[r²SCAN+rVV10] Tl₂CaCeS₄ (thallium calcium cerium sulfide) (space group P2/m, no. 10): hull distance = 30 meV atom⁻¹, cohesive energy per atom = 4.50 eV/atom, ρ = 5.63 g/cm^3, DFT+SOC formation energy = -1.513 eV/atom
[GAM] BaInO6I (space group P312): formation energy from the elements = -1.24 eV/atom
[HSE06 hybrid DFT] BeZn₄S₃Te₂ (space group R3m, no. 160), (10-10) biaxial strain, ε = +1%: computed minimum vertical band gap = 1.256 eV, strain-induced change in total energy = 1.568 meV atom⁻¹, mean biaxial stress (tension positive) = 1.122 GPa
[r²SCAN+U] LiTl₃Mn₂Cl₉ (lithium thallium manganese chloride) (space group P-3m1, no. 164): V_zz(Li) = -0.01 ×10²¹ V/m², V_zz(Mn) = 0.40 ×10²¹ V/m², (V_xx − V_yy)/V_zz at the Mn site = 0.00, Mn quadrupolar coupling constant C_Q (absolute value) = 3.16 MHz, position of the highest-frequency peak in the manganese NQR spectrum = 0.947 MHz
[r²SCAN + SOC] Rb₂Na₂ThTe₄ (rubidium sodium thorium telluride) (space group C2/m, no. 12): spin-splitting energy ΔE (VB) = 0.00 meV, VB spin-splitting coefficient α = 0.00 eV Å, conduction-band spin splitting = 0.00 meV, linear spin-splitting coefficient of the conduction band = 0.00 eV Å
[r²SCAN+U ΔSCF, scaled to measurement] La7Gd9Si8O40 (space group P1), site: La1: energy of the first 4f→5d absorption band of Ce³⁺ = 3.66 eV, E_em(Ce³⁺, 5d → 4f) = 3.07 eV
[HSE06 hybrid DFT] NiNbO₄ (nickel niobium oxide) (space group C2/m, no. 12), (001) facet, 12.2 Å thin film (remark: doubtful): E_vac − E_F = 6.96 eV
[r2SCAN meta-GGA] Y₄ScMg₃ intermetallic (space group P4/mmm, no. 123): 4d orbital population per Y atom (occupied states) = 2.4, DOS-weighted average of E − E_F over occupied Y 4d states = -1.00 eV, 3d orbital population per Sc atom (occupied states) = 1.7, DOS-weighted average of E − E_F over occupied Sc 3d states = -0.74 eV
[r²SCAN+rVV10] CsAgPmCl₅ (cesium silver promethium chloride) (space group C2/c, no. 15): m_h at 4° to the (100) plane normal = 1.8 m_e, hole eff. mass (b direction) = 2.8 m_e, hole effective mass at 4° from the c axis = 4.1 m_e
[DFT-LDA] ZnAl₂SnAs₄ (zinc aluminum tin arsenide) (space group I-42m, no. 121): lowest zone-center optical phonon frequency (negative if imaginary) = 74.42 cm^-1
[r2SCAN meta-GGA] RbLuO₂ (rubidium lutetium oxide) (space group R-3m, no. 166): mean force-constant self-term for Rb = 60 N/m, mean force-constant self-term for Lu = 228 N/m, mean force-constant self-term for O = 135 N/m
[r2SCAN meta-GGA] Sc₃CoZn intermetallic (space group Fmmm, no. 69): C44 = 33.0 GPa, C55 = 26.4 GPa, C66 = 5.6 GPa